PBE run on InPS4 (space group I-4, tetragonal) finished: magnetic moment = 0.00 μB/formula unit
r2SCAN run on sodium tetrafluoroferrate (space group Cmc21, orthorhombic) finished: magnetic moment = 0.00 μB/formula unit